Calculated properties

We ran r2SCAN+rVV10 on PtSiS (Pca21) and found that its cell volume per atom is 16.2 A^3/atom. We ran DD-r2SCANH with spin-orbit coupling on CsNb₃O₁₀Pb₂ (P4/mmm) and found that its DD-r2SCANH minimum direct gap minus fundamental gap is 0.95 eV. We ran GGA-PBEsol on a (101̄0) slab of OZn (8.5 Å slab) and found that its computed band-gap energy is 1.25 eV. Measurements on bulk OZn (P63mc) find a band gap of 3.2 eV (300 K). We ran GGA-PBE on GeSiTi (C2/c) and found that its D(E) averaged from about 0.2 eV below to about 0.2 eV above E_F is 0.359 states/eV per atom. We ran r²SCAN on AgAl5 (P2/m) and found that its bulk modulus is 95 GPa. We ran MACE-MPA-0 (machine-learned potential) on rock-salt MgS (shear strain of +3% between the [110] and [001] directions) and found that its strain energy is 2.709 meV per atom and its shear stress component is 1.635 GPa. We ran r²SCAN on CaLaNaSb₂ (P3m1) and found that its mass density is 4.38 g cm⁻³, its decomposition energy ΔE_d (compound minus competing phases) is 64 meV per atom and its cohesive energy is 3.56 eV atom⁻¹. When PbSb₂Te₄ (R3̄m) is calculated with HSE06, the computed minimum vertical gap between the valence and conduction bands is 0.81 eV.